compound, space group, functional, result
As4S3, Pnma, HSE06+D3, unit cell volume (28 atoms) 680.7 Å³
Cu, Fm-3m, LDA, unit cell volume 44.44 Å³; number of atoms in the cell 4
CuAl2-type Ta2Ni, I4/mcm, HSE06, unit cell volume 185.4 Å³; number of formula units Z 4; volume per atom 15.45 Å³
PbSn2Be2Te5, I4mm, PBEsol, unit cell volume 548.9 Å³; number of formula units Z 2
NaBa11Nd6Zn36, Imm2, PBEsol, unit cell volume (Z = 2) 2574 Å³
Zr3V(P2O7)4, P1, r2SCAN, unit cell volume 573.2 Å³; number of formula units Z 1; volume per atom 14.33 Å³
FePtCu2, Pmm2, r2SCAN, unit cell volume 51.24 Å³; number of formula units Z 1; volume per atom 12.81 Å³
zinc-blende InP, F-43m, LDA, unit cell volume 197.4 Å³; number of formula units Z 4; volume per atom 24.68 Å³
NaAgF4, I4/mcm, PBEsol, unit cell volume 324.0 Å³; number of formula units Z 4
Tl4Ca3Cl10, I4/mmm, r²SCAN+rVV10, unit cell volume 1025 Å³; number of formula units Z 2; volume per atom 30.16 Å³
Ti2GeN, R-3m, vdW-DF3-opt1, "unit cell volume (hexagonal axes, Z = 3) 153.3 Å³"
Au3AgIn, P3m1, PET-OMat-S (machine-learned potential), unit cell volume 105.2 Å³; number of atoms in the cell 5; volume per atom 21.03 Å³
RbNa3(NO3)4, R32, r2SCAN, unit cell volume (hexagonal axes) 834.0 Å³; number of atoms in the cell 60
Ta2O5, Pmmn, vdW-DF2, unit cell volume 205.0 Å³; number of formula units Z 2
Ga5Sb3Se3, Pmm2, BEEF-vdW, unit cell volume (Z = 1) 329.0 Å³
Pt2CuZn, P4/mmm, r2SCAN, unit cell volume (4 atoms) 55.20 Å³
Cs2US4, I4/mmm, HSE06, unit cell volume (Z = 2) 469.5 Å³; volume per atom 33.54 Å³
C9Cl5N, P-1, SevenNet-0+D3(BJ) (machine-learned potential), unit cell volume 547.3 Å³; number of atoms in the cell 30
LiZrPt2, P4/mmm, PBEsol, unit cell volume (Z = 1) 63.23 Å³
Rb2KInCl6, Fm-3m, r²SCAN+rVV10, unit cell volume 1254 Å³; number of formula units Z 4; volume per atom 31.34 Å³
DyNi2Ge2, I4/mmm, PBEsol, unit cell volume 156.7 Å³; number of formula units Z 2; volume per atom 15.67 Å³
Co(OH)3, R3c, r²SCAN+U+rVV10, unit cell volume (hexagonal axes) 269.6 Å³; number of formula units Z 6
AgIn4AlSe8, P-42m, SevenNet-l3i5 (machine-learned potential), unit cell volume 412.2 Å³; number of formula units Z 1; volume per atom 29.44 Å³
NiVTcO7, P213, r²SCAN+U+rVV10, unit cell volume (Z = 4) 616.4 Å³; volume per atom 15.41 Å³
B2 CsBr, -, PBEsol, unit cell volume (Z = 1) 76.06 Å³; volume per atom 38.03 Å³
AlNb2Mo3, P2/m, r2SCAN, unit cell volume (Z = 1) 97.39 Å³
ordered Mg0.5Zn0.5Au, P4/mmm, r2SCAN, unit cell volume 65.89 Å³; number of atoms in the cell 4
GeO2, Ima2, LDA, unit cell volume (Z = 8) 440.7 Å³
CdPtSn2O6, Cmmm, PBEsol, unit cell volume (Z = 2) 252.0 Å³
ScAlO3, Pm-3m, r2SCAN, unit cell volume (Z = 1) 46.99 Å³
Ba2LaCo2TaO8, P2/m, r²SCAN+U, unit cell volume 192.2 Å³; number of atoms in the cell 14
PtAs, P-3m1, r2SCAN, unit cell volume 77.56 Å³; number of atoms in the cell 4